First-principles data

Ba1 Co1 Cu2 [R-3m, No. 166] was studied in r²SCAN, where its volume of the unit cell (hexagonal axes) equals 260.9 Å³, its number of atoms in the cell equals 12 and its volume per atom equals 21.74 Å³. Ca1 Ge4 O9 [C2, No. 5] was studied in r²SCAN, where its volume of the unit cell (Z = 2) equals 339.4 Å³ and its volume per atom equals 12.12 Å³. Within rev-vdW-DF2, I2 Nb1 Se1 Te1 [C2/m, No. 12] is found to have a unit cell volume of 625.5 Å³ and a number of formula units Z of 4. Within SevenNet-0 (machine-learned potential), Nb2 Se5 [I4/mmm, No. 139] is found to have a unit cell volume of 572.5 Å³, a number of formula units Z of 2 and a volume per atom of 40.89 Å³. Within r²SCAN, As3 Sc3 Sr1 [P2₁/m, No. 11] is found to have a cell volume V (Z = 2) of 344.8 Å³. Within r2SCAN+D3(BJ), AgBiOSe [P4/nmm] is found to have a conventional cell volume (8 atoms) of 149.6 Å³ and a volume per atom of 18.70 Å³. Ca1 Cd1 Y1 Zn1 [P4mm, No. 99] was studied in GGA-PBEsol, where its cell volume V (4 atoms) equals 97.04 Å³. ZnSb2O6 [P42/mnm] was studied in r2SCANh, where its unit cell volume equals 201.4 Å³ and its number of formula units Z equals 2. Within r²SCAN, Ag1 F8 Hg2 Mg1 [P-1, No. 2] is found to have a volume of the conventional unit cell of 164.2 Å³ and a number of atoms in the cell of 12. ordered TaPdGe₀.₅Si₀.₅ [Pmc2₁, No. 26] was studied in vdW-DF2, where its unit cell volume equals 202.6 Å³ and its number of atoms in the cell equals 12. O6 Pb1 Sr2 Ti1 [P4mm, No. 99] was studied in MACE-MPA-0 (machine-learned potential) (remark: doubtful: it relaxed to a cell whose proportions differ from the given one's by over 8%), where its unit-cell volume equals 153.0 Å³, its number of atoms in the cell equals 10 and its volume per atom equals 15.30 Å³. Within GGA-PBE, Y-211 [Pnma, No. 62] is found to have a unit cell volume (36 atoms) of 504.4 Å³. F5 O3 Ta1 Zn3 [Pmm2, No. 25] was studied in r²SCAN, where its cell volume V equals 138.0 Å³ and its number of atoms in the cell equals 12. O3 S1 Zn4 [P-43m, No. 215] was studied in GGA-PBE, where its volume of the conventional unit cell (8 atoms) equals 111.8 Å³ and its volume per atom equals 13.98 Å³. NaCl-type lithium hydride was studied in vdW-DF-cx, where its volume of the conventional unit cell (Z = 4) equals 66.56 Å³ and its volume per atom equals 8.319 Å³. Within optPBE-vdW, Al3 Ni1 Pt2 [P4/mmm, No. 123] is found to have a volume of the conventional unit cell of 84.11 Å³ and a number of atoms in the cell of 6. As5 Ga1 In6 Sb2 [R3m, No. 160] was studied in revPBE+D3(BJ), where its conventional cell volume (hexagonal axes) equals 1231 Å³ and its number of atoms in the cell equals 42. Al2 Fe3 Si4 [Cmcm, No. 63] was studied in B3LYP, where its unit cell volume equals 446.8 Å³, its number of atoms in the cell equals 36 and its volume per atom equals 12.41 Å³. Within SevenNet-0 (machine-learned potential), Pt3Ni3Mg2 [Pmmm] is found to have a cell volume of 110.9 Å³ and a number of atoms in the cell of 8. Cs1 Li3 S2 [P-3m1, No. 164] was studied in PW91, where its unit-cell volume equals 203.6 Å³ and its number of formula units Z equals 1. SrS3O10 [P1] was studied in r2SCAN+rVV10, where its volume of the conventional unit cell (14 atoms) equals 205.7 Å³ and its volume per atom equals 14.69 Å³. Rb2K4AsBi [Amm2] was studied in GGA-PBEsol, where its volume of the conventional unit cell (Z = 2) equals 685.0 Å³. Within r2SCAN+rVV10+SOC, Al3 Rh2 Ru1 [P4/mmm, No. 123] is found to have a cell volume (Z = 1) of 78.80 Å³. Br2 Cl3 Cs5 [Cmmm, No. 65] was studied in vdW-DF-cx, where its unit-cell volume equals 709.8 Å³ and its number of formula units Z equals 2. Br2 In1 K1 [R-3m, No. 166] was studied in r2SCAN+rVV10, where its conventional cell volume (hexagonal axes, 12 atoms) equals 424.4 Å³ and its volume per atom equals 35.37 Å³. Within PET-MAD-S 1.6 (machine-learned potential), Cs2TiI6 [Fm-3m] is found to have a cell volume (36 atoms) of 1548 Å³. Within Stillinger-Weber (force field), Cd1 S1 Se1 Te2 Zn3 [Cm, No. 8] is found to have a cell volume of 417.0 Å³, a number of formula units Z of 2 and a volume per atom of 26.06 Å³. Within SevenNet-l3i5 (machine-learned potential), Cu1 O6 Sc1 Zr2 [I-42m, No. 121] is found to have a conventional cell volume of 256.0 Å³, a number of atoms in the cell of 20 and a volume per atom of 12.80 Å³. Within r²SCAN, B3 F12 Y1 [P3₁21, No. 152] is found to have a cell volume of 810.2 Å³ and a number of atoms in the cell of 48. Within r²SCAN, ordered Ga₀.₅Al₀.₅As₀.₅P₀.₅ [I2₁2₁2₁, No. 24] is found to have a unit cell volume of 345.2 Å³ and a number of atoms in the cell of 16. WAs [Pnma] was studied in vdW-DF-cx, where its unit cell volume equals 132.6 Å³ and its number of atoms in the cell equals 8. Within PBEsol+D3(BJ), Al2AsSb [R3m] is found to have a unit-cell volume (hexagonal axes) of 302.5 Å³, a number of formula units Z of 3 and a volume per atom of 25.21 Å³.